Calculated properties

C26H28CoF2N4O10 (No. 2)
functional: r2SCAN+rVV10
N 2p PDOS per atom integrated over occupied states: 3.7
N 2p-band center vs. VBM (occupied states): -5.50 eV
H 1s PDOS per atom integrated over occupied states: 0.6
H 1s-band center vs. VBM (occupied states): -7.18 eV
Co 3d PDOS per atom integrated over occupied states: 7.2
Co 3d-band center vs. VBM (occupied states): -1.67 eV

Sc2Sn (P63/mmc)
functional: r2SCAN meta-GGA
Sc 3d PDOS per atom integrated over occupied states: 1.9
occupied Sc 3d band center relative to the Fermi level: -1.59 eV
Sn 5s PDOS per atom integrated over occupied states: 1.4
occupied Sn 5s band center relative to the Fermi level: -8.02 eV
Sn 5p PDOS per atom integrated over occupied states: 3.4
occupied Sn 5p band center relative to the Fermi level: -2.72 eV

Eu3Ag2 (No. 127)
functional: r2SCAN meta-GGA
ratio of absorption cross-section to particle volume for a small sphere suspended in water at wavelengths of 400 to 700 nm: 35 μm²/μm³
ratio of absorption cross-section to particle volume for a small sphere suspended in water at wavelengths of 700 to 1350 nm: 6.6 μm²/μm³

Mg2NiO3 (No. 71)
functional: r2SCAN+rVV10
B0: 186 GPa

BiMgVO5 (P21/c)
functional: r2SCAN meta-GGA
average self-force constant of Bi: 215 N/m
average self-force constant of Mg: 147 N/m
average self-force constant of V: 795 N/m
average self-force constant of O: 225 N/m

Y3PdPt (No. 2)
functional: r2SCAN meta-GGA
calculated band gap: 0.00 eV

ZrTiRu (No. 129)
functional: r2SCAN meta-GGA
Zr 4d contribution to N(EF) in states per eV per Zr atom: 0.93
Ti 3d contribution to N(EF) in states per eV per Ti atom: 0.97
Ru 4d contribution to N(EF) in states per eV per Ru atom: 0.49

Sc4MnRu5 (No. 123)
functional: r2SCAN meta-GGA
G-modulus: 71.6 GPa
Young's modulus (Y): 187 GPa
Poisson's ratio σ: 0.30
ρ: 7.83 g cm⁻³
inverse volume compressibility: 158 GPa
universal anisotropic index: 0.14

ordered In0.6Ga0.4P0.8As0.2 (No. 44)
functional: HSE06 hybrid DFT
min. optical phonon freq. at Γ (imag. as negative): 54.60 1/cm

InGaAlSb3 (Pm), Ge substituting for Sb (next to 2 Al, 1 Ga and 1 In), 1 in 12
functional: DFT (PBEsol)
calculated HOMO-LUMO energy gap ΔEHL: 0.000 eV

Fe2Pd5Pt4 (No. 10)
functional: r2SCAN meta-GGA
Vzz at the Fe nucleus: -1.89 ×10²¹ V/m²

Zr3SiSe (Cmcm)
functional: DFT (PBEsol)
θD^el: 351.1 K

MgCdO2 (R-3m), interstitial O, in the growth that favours it most
functional: r2SCAN with HSE06 band edges
remark: further charges may be stable
energy of formation for net charge +2 with the electron chemical potential at the VBM: 3.28 eV
energy of formation for net charge 0 with the electron chemical potential at the VBM: 2.95 eV
energy of formation for net charge -1 with the electron chemical potential at the VBM: 6.52 eV
energy of formation for net charge -2 with the electron chemical potential at the VBM: 9.66 eV

BiMgNi2O6 (No. 146)
functional: r2SCAN+U
worst-axis resistivity scaling figure of merit ρ0 × λ: 44.6 ×10⁻¹⁶ Ω m²
current spin polarisation P: 100 %

C8H18N4O3 (No. 15)
functional: r2SCAN+rVV10
E_hull: 242 meV/atom
cohesive energy: 4.21 eV per atom
ρ: 1.49 g cm⁻³

ScMoFe4 (No. 216)
functional: r2SCAN meta-GGA
ratio of absorption cross-section to particle volume for a small sphere suspended in water at wavelengths of 400 to 700 nm: 12 μm²/μm³
ratio of absorption cross-section to particle volume for a small sphere suspended in water at wavelengths of 700 to 1350 nm: 2.9 μm²/μm³

Mg2RhIn3 (R-3m)
functional: PET-MAD-S 1.6 (machine-learned potential)
elastic constant C44: 42.87 GPa
maximum phonon frequency at Γ (simulation cell): 261.1 1/cm
Poisson's ratio νH in the Hill approximation: 0.341
polycrystalline longitudinal elastic wave velocity vl: 4.235 km s⁻¹
polycrystalline transverse sound velocity: 2.082 km s⁻¹
θD^el: 253.0 K

BiIn2SnSe4 (No. 10)
functional: r2SCAN+rVV10
imaginary dielectric function ε2 (interband only) at 0.5 eV: 26
imaginary dielectric function ε2 (interband only) at 0.75 eV: 18
imaginary dielectric function ε2 (interband only) at 1 eV: 17
imaginary dielectric function ε2 (interband only) at 1.25 eV: 22
imaginary dielectric function ε2 (interband only) at 1.5 eV: 29
imaginary dielectric function ε2 (interband only) at 2 eV: 24

TaNb3B4 (Pm-3m), +1.6% uniaxial strain along [110]
functional: rev-vdW-DF2
density of states N(E) averaged over approximately EF ± 0.2 eV: 0.222 states/eV per atom

(20-1)-oriented Ta2Te3 surface (No. 12), outermost layer Te, subsurface Te and Te
functional: r2SCAN+rVV10
change in distance of the outermost Te atoms from the slab midplane on relaxation: -0.01 angstrom

MgCoRhAl (No. 216)
functional: r2SCAN meta-GGA
average Bader charge of Mg: 1.59 e
average Bader charge of Co: -0.95 e
average Bader charge of Rh: -2.32 e
average Bader charge of Al: 1.68 e

stannite-type Cu2ZnSiTe4, Tb on Cu's site, in the growth that favours it most
functional: r2SCAN+rVV10 with HSE06 band edges
remark: further charges may be stable
energy of formation for net charge +2 with the electron chemical potential at the VBM: 2.04 eV
energy of formation for net charge +1 with the electron chemical potential at the VBM: 2.50 eV
energy of formation for net charge 0 with the electron chemical potential at the VBM: 3.06 eV

MgB9N (0001) deposited on magnesium fluoride (101)
functional: r2SCAN+rVV10
work per unit area to separate the interface into two free surfaces: 0.857 J/m2
shortest nearest-neighbour distance across the interface: 1.95 angstrom
interface dipole: -0.00682 eV

RuNiCu4 (No. 123)
functional: DFT (PBEsol)
density of states N(E) averaged over approximately EF ± 0.2 eV: 0.708 states/eV per atom
arithmetic mean of the Voigt and Reuss shear moduli: 71.29 GPa
VRH-averaged elastic modulus E: 191.4 GPa
elastic constant C11: 302.6 GPa
elastic constant C12: 151.0 GPa
elastic constant C13: 171.7 GPa